Simulation summary

Compound	Symmetry	Method	Remark	Result
GaAlIn₂As₄	P2/m	PBEsol	-	volume of the unit cell 167.1 Å³; number of formula units Z 1; volume per atom 20.88 Å³
Ba8Y4CuMo3O24	I4/mmm	r2SCAN+U+rVV10	-	volume of the unit cell 1182 Å³; number of atoms in the cell 80; volume per atom 14.77 Å³
Hf₆NiAs₂	P6̄2m	r2SCAN	-	volume of the unit cell 168.4 Å³; number of formula units Z 1; volume per atom 18.71 Å³
KBaB₅O₉	P2₁/c	PBE0	-	volume of the unit cell (Z = 4) 810.9 Å³
CdCoNiIn	F-43m	r2SCAN	not the ground state; doubtful	volume of the unit cell 244.9 Å³; number of atoms in the cell 16
Pb₂ZrSnO₆	R3m	LDA	-	volume of the unit cell (hexagonal axes, 30 atoms) 411.3 Å³
WMo₂NbSe₈	P3m1	HSE06+D3(BJ)	-	volume of the unit cell (12 atoms) 230.5 Å³
V5Co	Cmmm	r2SCAN	-	volume of the unit cell 152.2 Å³; number of formula units Z 2
Au₂PbS₃	Cc	PBE	-	volume of the unit cell (Z = 4) 841.2 Å³
Rb₂Ni₃S₄	Fmmm	r2SCAN	-	volume of the unit cell 804.2 Å³; number of formula units Z 4
SnGeTe₂	R3m	r2SCAN+rVV10	-	volume of the unit cell (hexagonal axes) 354.5 Å³; number of atoms in the cell 12
Pt₃Pb₂Se₂	Cmcm	r2SCAN	-	volume of the unit cell 646.0 Å³; number of atoms in the cell 28
ScFe2SiC	Cmcm	SevenNet-l3i5 (machine-learned potential)	-	volume of the unit cell (20 atoms) 245.8 Å³
La₃Co₂N₆	I4/mmm	r2SCAN	-	volume of the unit cell 289.1 Å³; number of atoms in the cell 22; volume per atom 13.14 Å³
Li2SrCrO4	I-42m	r2SCAN	-	volume of the unit cell (16 atoms) 187.5 Å³
CuFeSe₂O₈	C2/m	PBE+U	-	volume of the unit cell 314.6 Å³; number of formula units Z 2; volume per atom 13.11 Å³
MgAuCu₂	I4/mmm	SG4	-	volume of the unit cell (8 atoms) 113.4 Å³
CaSrSn2O6	P4/mmm	PET-OMat-S (machine-learned potential)	-	volume of the unit cell (10 atoms) 136.8 Å³; volume per atom 13.68 Å³
Ge₇S₅Se₂	R3̄m	PET-OMAD-S (machine-learned potential)	-	volume of the unit cell (hexagonal axes) 827.9 Å³; number of atoms in the cell 42; volume per atom 19.71 Å³
Hf₄TaW₃Si₄	I4̄2m	PBEsol	-	volume of the unit cell 402.0 Å³; number of atoms in the cell 24
K2PtCl6-type thallium zirconium chloride	-	vdW-DF-cx	-	volume of the unit cell (Z = 4) 977.8 Å³; volume per atom 27.16 Å³
OsC₂	Pmmn	PBEsol	-	volume of the unit cell (Z = 2) 64.52 Å³
AlGaAs₂	Pmn2₁	PET-OMat-S (machine-learned potential)	-	volume of the unit cell 189.4 Å³; number of formula units Z 2
In2Al2As3Sb	Cm	HSE06	-	volume of the unit cell (16 atoms) 431.2 Å³; volume per atom 26.95 Å³
KLaTi₂O₆	Amm2	MACE-MPA-0 (machine-learned potential)	-	volume of the unit cell (Z = 2) 245.5 Å³
SrPd9Sb2P3	P4mm	r2SCAN	-	volume of the unit cell 256.6 Å³; number of atoms in the cell 15
Mn₆Co₅Pt	Immm	r2SCAN	-	volume of the unit cell (Z = 2) 290.6 Å³
PtSn₃Se₄S₄	R3̄m	r2SCAN+rVV10	-	volume of the unit cell (hexagonal axes, 36 atoms) 857.9 Å³
LaPd₂Pb	P4/mmm	optB88-vdW	-	volume of the unit cell (4 atoms) 92.92 Å³
yttrium borate	Pnma	r2SCAN	-	volume of the unit cell 266.6 Å³; number of atoms in the cell 20
Te7O6F30	P-1	r2SCAN+rVV10	-	volume of the unit cell (43 atoms) 564.2 Å³
cobalt ultraphosphate	P2₁/c	r2SCAN+U	-	volume of the unit cell (64 atoms) 839.7 Å³